Simulation summary

optB86b-vdW gives Li4GeS4 in Pnma a volume of the unit cell (Z = 4) of 666.0 Å³.